Computed values

Task: estimate the r2SCAN result for Y4PtIn [F-43m].
Answer: Bader partial charge averaged over Y sites 1.21 e, Bader partial charge averaged over Pt sites -2.94 e and Bader partial charge averaged over In sites -1.76 e

Q: What does r2SCAN+rVV10 give for rhombohedral perovskite caesium germanium iodide?
A: The Bader partial charge averaged over Cs sites is 0.85 e, the Bader partial charge averaged over Ge sites is 0.70 e and the Bader partial charge averaged over I sites is -0.52 e.

Task: estimate the r2SCAN result for La2Al3Ge [Pmm2, #25].
Answer: Bader partial charge averaged over La sites 1.37 e, Bader partial charge averaged over Al sites -0.17 e and Bader partial charge averaged over Ge sites -2.22 e

Task: estimate the r2SCAN+rVV10 result for BaSrNiGa [R3m].
Answer: Bader partial charge averaged over Ba sites 0.85 e, Bader partial charge averaged over Sr sites 0.83 e, Bader partial charge averaged over Ni sites -0.96 e and Bader partial charge averaged over Ga sites -0.71 e

Task: estimate the r2SCAN result for Zr2Zn3 [Fdd2, #43].
Answer: Bader partial charge averaged over Zr sites 1.31 e and Bader partial charge averaged over Zn sites -0.88 e

Q: What does r2SCAN give for Ca6Au5Ge [Cmmm, #65]?
A: The Bader partial charge averaged over Ca sites is 1.39 e, the Bader partial charge averaged over Au sites is -1.35 e and the Bader partial charge averaged over Ge sites is -1.60 e.

Task: estimate the r2SCAN+rVV10 result for C8H26O4Pt2 [P-1].
Answer: Bader partial charge averaged over Pt sites 1.00 e, Bader partial charge averaged over H sites 0.06 e, Bader partial charge averaged over C sites 0.11 e and Bader partial charge averaged over O sites -1.11 e

Q: What does r2SCAN give for La2Pt4Al3 [Cmce]?
A: The Bader partial charge averaged over La sites is 1.55 e, the Bader partial charge averaged over Pt sites is -2.10 e and the Bader partial charge averaged over Al sites is 1.77 e.

Task: estimate the r2SCAN result for ScRhIrGa [Pmmm, #47].
Answer: Bader partial charge averaged over Sc sites 1.60 e, Bader partial charge averaged over Rh sites -0.82 e, Bader partial charge averaged over Ir sites -1.24 e and Bader partial charge averaged over Ga sites 0.46 e

Task: estimate the r2SCAN result for Mn2TaAl [P4/mmm, #123].
Answer: Bader partial charge averaged over Mn sites -0.50 e, Bader partial charge averaged over Ta sites 0.42 e and Bader partial charge averaged over Al sites 0.59 e

Task: estimate the r2SCAN+rVV10 result for Au3TiTe4 [P-43m, #215].
Answer: Bader partial charge averaged over Au sites -0.42 e, Bader partial charge averaged over Ti sites 1.51 e and Bader partial charge averaged over Te sites -0.06 e

Q: What does r2SCAN+U give for quadruple perovskite SmCu3Fe4O12?
A: The Bader partial charge averaged over Sm sites is 2.21 e, the Bader partial charge averaged over Cu sites is 1.28 e, the Bader partial charge averaged over Fe sites is 1.93 e and the Bader partial charge averaged over O sites is -1.15 e.

Task: estimate the r2SCAN+rVV10 result for CsSn2Br5 [I4/mcm, #140].
Answer: Bader partial charge averaged over Cs sites 0.84 e, Bader partial charge averaged over Sn sites 1.19 e and Bader partial charge averaged over Br sites -0.64 e

Task: estimate the r2SCAN result for Nb3C2P [P6_3/mmc, #194].
Answer: Bader partial charge averaged over Nb sites 1.65 e, Bader partial charge averaged over C sites -1.84 e and Bader partial charge averaged over P sites -1.27 e

Task: estimate the r2SCAN result for Y4AlSi3 [Pmm2].
Answer: Bader partial charge averaged over Y sites 1.51 e, Bader partial charge averaged over Al sites -0.54 e and Bader partial charge averaged over Si sites -1.83 e

Q: What does r2SCAN give for Dy3NiSi2 [Pnma, #62]?
A: The Bader partial charge averaged over Dy sites is 1.44 e, the Bader partial charge averaged over Ni sites is -1.01 e and the Bader partial charge averaged over Si sites is -1.66 e.

Task: estimate the r2SCAN result for Cs2RhCl2F4 [I4/mmm, #139].
Answer: Bader partial charge averaged over Cs sites 0.92 e, Bader partial charge averaged over Rh sites 1.75 e, Bader partial charge averaged over Cl sites -0.52 e and Bader partial charge averaged over F sites -0.64 e

Q: What does r2SCAN give for Cs2Mo3O9(SeO3) [P6_3, #173]?
A: The Bader partial charge averaged over Cs sites is 0.92 e, the Bader partial charge averaged over Mo sites is 2.83 e, the Bader partial charge averaged over Se sites is 2.10 e and the Bader partial charge averaged over O sites is -1.04 e.

Task: estimate the r2SCAN result for ZrAl5 [Cmmm, #65].
Answer: Bader partial charge averaged over Zr sites 0.81 e and Bader partial charge averaged over Al sites -0.16 e

Q: What does r2SCAN give for Hf6Zr2Fe [P-62m, #189]?
A: The Bader partial charge averaged over Hf sites is 0.52 e, the Bader partial charge averaged over Zr sites is -0.50 e and the Bader partial charge averaged over Fe sites is -2.15 e.

Q: What does r2SCAN+rVV10 give for Li3YBr6 (lithium yttrium bromide) [C2, #5]?
A: The Bader partial charge averaged over Li sites is 0.91 e, the Bader partial charge averaged over Y sites is 2.09 e and the Bader partial charge averaged over Br sites is -0.80 e.

Q: What does r2SCAN give for BaCd2 [Imma]?
A: The Bader partial charge averaged over Ba sites is 1.16 e and the Bader partial charge averaged over Cd sites is -0.58 e.

Q: What does r2SCAN+U give for Mn2(SO4)(OH)2 [C2/c, #15]?
A: The Bader partial charge averaged over Mn sites is 1.59 e, the Bader partial charge averaged over H sites is 0.61 e, the Bader partial charge averaged over S sites is 4.07 e and the Bader partial charge averaged over O sites is -1.41 e.

Q: What does r2SCAN+rVV10 give for Rb2Na2SeS [P4mm, #99]?
A: The Bader partial charge averaged over Rb sites is 0.77 e, the Bader partial charge averaged over Na sites is 0.82 e, the Bader partial charge averaged over Se sites is -1.57 e and the Bader partial charge averaged over S sites is -1.60 e.